Ti2Ta2NbC5 [R3m] by r²SCAN -> bare intraband plasma frequency ħω_p 5.59 eV, minimum unscreened ħω_p over polarizations 5.44 eV, lowest plasmon excitation energy 23.19 eV, solar absorptivity of the opaque material 44 %, T<sub>vis</sub> of a 10 nm film 42 %, spectral width of the indefinite-permittivity range 0.00 eV
Ag2BiSbTe4 [I-4m2] by r2SCAN+rVV10 -> bare intraband plasma frequency ħω_p 2.06 eV, minimum unscreened ħω_p over polarizations 1.33 eV, lowest plasmon excitation energy 15.10 eV, −Re(ε)/Im(ε) at a wavelength of 633 nm 0.00, solar absorptivity of the opaque material 32 %, T<sub>vis</sub> of a 10 nm film 14 %
tetragonal AuMn [P4/mmm] by r²SCAN -> bare intraband plasma frequency ħω_p 5.89 eV, minimum unscreened ħω_p over polarizations 5.77 eV, −Re(ε)/Im(ε) at a wavelength of 633 nm 0.10, solar absorptivity of the opaque material 39 %, T<sub>vis</sub> of a 10 nm film 35 %, spectral width of the indefinite-permittivity range 0.00 eV
SmIr2B2 [Fddd] by r²SCAN -> bare intraband plasma frequency ħω_p 4.06 eV, minimum unscreened ħω_p over polarizations 3.39 eV, lowest plasmon excitation energy 12.71 eV, solar absorptivity of the opaque material 52 %, T<sub>vis</sub> of a 10 nm film 35 %, spectral width of the indefinite-permittivity range 0.00 eV
monoclinic Al<sub>2</sub>Au<sub>2</sub>Ba [C2/c] by r²SCAN -> bare intraband plasma frequency ħω_p 3.19 eV, minimum unscreened ħω_p over polarizations 2.81 eV, lowest plasmon excitation energy 8.59 eV, −Re(ε)/Im(ε) at a wavelength of 633 nm 0.19, solar absorptivity of the opaque material 43 %, T<sub>vis</sub> of a 10 nm film 32 %
orthorhombic Al<sub>5</sub>CuPtBa [Imm2] by r²SCAN -> bare intraband plasma frequency ħω_p 4.81 eV, minimum unscreened ħω_p over polarizations 4.28 eV, lowest plasmon excitation energy 12.92 eV, solar absorptivity of the opaque material 40 %, T<sub>vis</sub> of a 10 nm film 20 %, spectral width of the indefinite-permittivity range 0.00 eV
monoclinic In<sub>2</sub>Ir<sub>5</sub>B<sub>4</sub> [Cm] by r²SCAN -> bare intraband plasma frequency ħω_p 2.63 eV, minimum unscreened ħω_p over polarizations 2.14 eV, lowest plasmon excitation energy 22.66 eV, solar absorptivity of the opaque material 51 %, T<sub>vis</sub> of a 10 nm film 24 %, spectral width of the indefinite-permittivity range 0.00 eV
trigonal VTiGeC [P-3m1] by r²SCAN -> bare intraband plasma frequency ħω_p 4.00 eV, minimum unscreened ħω_p over polarizations 2.89 eV, lowest plasmon excitation energy 20.98 eV, solar absorptivity of the opaque material 45 %, T<sub>vis</sub> of a 10 nm film 27 %, spectral width of the indefinite-permittivity range 0.00 eV
tetragonal InCu<sub>2</sub>Yb<sub>2</sub> [P4/mbm] by r²SCAN -> bare intraband plasma frequency ħω_p 3.59 eV, minimum unscreened ħω_p over polarizations 3.49 eV, lowest plasmon excitation energy 12.33 eV, −Re(ε)/Im(ε) at a wavelength of 633 nm 0.62, solar absorptivity of the opaque material 33 %, T<sub>vis</sub> of a 10 nm film 32 %
tetragonal GaZnBaGe<sub>2</sub> [I-4m2] by r²SCAN -> bare intraband plasma frequency ħω_p 4.23 eV, minimum unscreened ħω_p over polarizations 2.02 eV, lowest plasmon excitation energy 12.43 eV, solar absorptivity of the opaque material 41 %, T<sub>vis</sub> of a 10 nm film 15 %, spectral width of the indefinite-permittivity range 0.13 eV
triclinic Ag<sub>2</sub>Te<sub>2</sub>Se<sub>3</sub> [P-1] by r2SCAN+rVV10 -> bare intraband plasma frequency ħω_p 3.34 eV, minimum unscreened ħω_p over polarizations 1.69 eV, lowest plasmon excitation energy 15.81 eV, −Re(ε)/Im(ε) at a wavelength of 633 nm 0.34, solar absorptivity of the opaque material 46 %
orthorhombic In<sub>2</sub>PdLa<sub>5</sub> [Pbam] by r²SCAN -> bare intraband plasma frequency ħω_p 1.91 eV, minimum unscreened ħω_p over polarizations 1.81 eV, lowest plasmon excitation energy 11.28 eV, −Re(ε)/Im(ε) at a wavelength of 633 nm 0.23, solar absorptivity of the opaque material 41 %, T<sub>vis</sub> of a 10 nm film 28 %
rhombohedral Ru<sub>3</sub>Sc<sub>3</sub>Pa [R3m] by r²SCAN -> bare intraband plasma frequency ħω_p 1.50 eV, minimum unscreened ħω_p over polarizations 1.41 eV, lowest plasmon excitation energy 13.48 eV, solar absorptivity of the opaque material 45 %, T<sub>vis</sub> of a 10 nm film 17 %, spectral width of the indefinite-permittivity range 0.00 eV
tetragonal Ga<sub>7</sub>AuCa<sub>2</sub> [P4mm] by r²SCAN -> bare intraband plasma frequency ħω_p 4.95 eV, minimum unscreened ħω_p over polarizations 1.96 eV, lowest plasmon excitation energy 13.12 eV, −Re(ε)/Im(ε) at a wavelength of 633 nm 0.08, solar absorptivity of the opaque material 37 %, T<sub>vis</sub> of a 10 nm film 16 %
tetragonal CuPt<sub>2</sub>Mn [I4/mmm] by r²SCAN -> bare intraband plasma frequency ħω_p 5.44 eV, lowest plasmon excitation energy 22.34 eV, −Re(ε)/Im(ε) at a wavelength of 633 nm 0.06, solar absorptivity of the opaque material 36 %, T<sub>vis</sub> of a 10 nm film 21 %, avg. Im ε<sub>inter</sub> for λ from 800 to 2500 nm 42
hexagonal ZnMg<sub>4</sub>La [P-62m] by r²SCAN -> bare intraband plasma frequency ħω_p 3.00 eV, minimum unscreened ħω_p over polarizations 2.08 eV, lowest plasmon excitation energy 11.16 eV, −Re(ε)/Im(ε) at a wavelength of 633 nm 0.63, solar absorptivity of the opaque material 32 %, T<sub>vis</sub> of a 10 nm film 23 %
tetragonal Zn<sub>4</sub>Au<sub>3</sub>Rh [P4/mmm] by r²SCAN -> bare intraband plasma frequency ħω_p 6.86 eV, minimum unscreened ħω_p over polarizations 5.79 eV, −Re(ε)/Im(ε) at a wavelength of 633 nm 1.2, solar absorptivity of the opaque material 24 %, T<sub>vis</sub> of a 10 nm film 32 %, spectral width of the indefinite-permittivity range 0.00 eV
orthorhombic RhYC<sub>2</sub> [Amm2] by r²SCAN -> bare intraband plasma frequency ħω_p 2.51 eV, minimum unscreened ħω_p over polarizations 2.19 eV, lowest plasmon excitation energy 12.05 eV, solar absorptivity of the opaque material 57 %, spectral width of the indefinite-permittivity range 0.62 eV
PtAg3 [Pm-3m] by r²SCAN -> bare intraband plasma frequency ħω_p 7.16 eV, −Re(ε)/Im(ε) at a wavelength of 633 nm 0.69, solar absorptivity of the opaque material 32 %, T<sub>vis</sub> of a 10 nm film 36 %, avg. Im ε<sub>inter</sub> for λ from 800 to 2500 nm 13
rhombohedral Zn<sub>9</sub>Mg<sub>2</sub>Sr [R-3m] by r²SCAN -> bare intraband plasma frequency ħω_p 4.98 eV, minimum unscreened ħω_p over polarizations 4.83 eV, lowest plasmon excitation energy 11.66 eV, −Re(ε)/Im(ε) at a wavelength of 633 nm 0.35, solar absorptivity of the opaque material 27 %, T<sub>vis</sub> of a 10 nm film 11 %
IrZnIn2 [P63/mmc] by r²SCAN -> bare intraband plasma frequency ħω_p 4.95 eV, minimum unscreened ħω_p over polarizations 3.40 eV, lowest plasmon excitation energy 14.13 eV, solar absorptivity of the opaque material 49 %, T<sub>vis</sub> of a 10 nm film 24 %, spectral width of the indefinite-permittivity range 0.00 eV
NpC [R-3m] by r²SCAN -> bare intraband plasma frequency ħω_p 3.50 eV, lowest plasmon excitation energy 16.57 eV, solar absorptivity of the opaque material 53 %, T<sub>vis</sub> of a 10 nm film 32 %, spectral width of the indefinite-permittivity range 0.00 eV, avg. Im ε<sub>inter</sub> for λ from 800 to 2500 nm 20
VGe2 [I4/mmm] by r²SCAN -> bare intraband plasma frequency ħω_p 4.72 eV, minimum unscreened ħω_p over polarizations 3.93 eV, lowest plasmon excitation energy 19.45 eV, solar absorptivity of the opaque material 45 %, T<sub>vis</sub> of a 10 nm film 15 %, spectral width of the indefinite-permittivity range 0.00 eV
monoclinic RhNiAc<sub>4</sub>Br<sub>2</sub> [P2/m] by r2SCAN+rVV10 -> bare intraband plasma frequency ħω_p 2.71 eV, minimum unscreened ħω_p over polarizations 0.85 eV, lowest plasmon excitation energy 11.26 eV, solar absorptivity of the opaque material 55 %, T<sub>vis</sub> of a 10 nm film 51 %, spectral width of the indefinite-permittivity range 0.06 eV
tetragonal Ir<sub>3</sub>Sc<sub>2</sub>Y [P4/mmm] by r²SCAN -> bare intraband plasma frequency ħω_p 5.17 eV, minimum unscreened ħω_p over polarizations 4.50 eV, lowest plasmon excitation energy 12.49 eV, −Re(ε)/Im(ε) at a wavelength of 633 nm 0.80, solar absorptivity of the opaque material 37 %, T<sub>vis</sub> of a 10 nm film 41 %
Sr8Rh5 [Pm-3m] by r²SCAN -> bare intraband plasma frequency ħω_p 3.47 eV, lowest plasmon excitation energy 9.22 eV, −Re(ε)/Im(ε) at a wavelength of 633 nm 0.45, solar absorptivity of the opaque material 48 %, T<sub>vis</sub> of a 10 nm film 42 %, avg. Im ε<sub>inter</sub> for λ from 800 to 2500 nm 18
cubic Ni<sub>4</sub>MgSc [F-43m] by r²SCAN -> bare intraband plasma frequency ħω_p 3.92 eV, lowest plasmon excitation energy 9.18 eV, −Re(ε)/Im(ε) at a wavelength of 633 nm 0.73, solar absorptivity of the opaque material 35 %, T<sub>vis</sub> of a 10 nm film 30 %, avg. Im ε<sub>inter</sub> for λ from 800 to 2500 nm 57
monoclinic La<sub>6</sub>S<sub>5</sub> [C2/m] by r2SCAN+rVV10 -> bare intraband plasma frequency ħω_p 2.91 eV, minimum unscreened ħω_p over polarizations 2.35 eV, lowest plasmon excitation energy 12.00 eV, −Re(ε)/Im(ε) at a wavelength of 633 nm 0.81, solar absorptivity of the opaque material 43 %, T<sub>vis</sub> of a 10 nm film 63 %
orthorhombic GaNi<sub>3</sub>La<sub>3</sub> [Cmcm] by r²SCAN -> bare intraband plasma frequency ħω_p 2.74 eV, minimum unscreened ħω_p over polarizations 2.38 eV, lowest plasmon excitation energy 12.18 eV, −Re(ε)/Im(ε) at a wavelength of 633 nm 0.17, solar absorptivity of the opaque material 38 %, T<sub>vis</sub> of a 10 nm film 22 %
tetragonal Ga<sub>3</sub>InMg<sub>4</sub> [P4/mmm] by r²SCAN -> bare intraband plasma frequency ħω_p 8.91 eV, minimum unscreened ħω_p over polarizations 8.70 eV, lowest plasmon excitation energy 12.56 eV, −Re(ε)/Im(ε) at a wavelength of 633 nm 8.9, solar absorptivity of the opaque material 12 %, T<sub>vis</sub> of a 10 nm film 48 %
rhombohedral Y<sub>8</sub>AsTe<sub>4</sub>Se<sub>3</sub> [R-3m] by r2SCAN+rVV10 -> bare intraband plasma frequency ħω_p 3.12 eV, minimum unscreened ħω_p over polarizations 2.27 eV, lowest plasmon excitation energy 16.31 eV, −Re(ε)/Im(ε) at a wavelength of 633 nm 0.45, solar absorptivity of the opaque material 50 %, T<sub>vis</sub> of a 10 nm film 62 %
orthorhombic Zn<sub>3</sub>Pt<sub>2</sub> [Fdd2] by r²SCAN -> bare intraband plasma frequency ħω_p 5.31 eV, minimum unscreened ħω_p over polarizations 4.84 eV, lowest plasmon excitation energy 13.67 eV, −Re(ε)/Im(ε) at a wavelength of 633 nm 0.24, solar absorptivity of the opaque material 39 %, T<sub>vis</sub> of a 10 nm film 32 %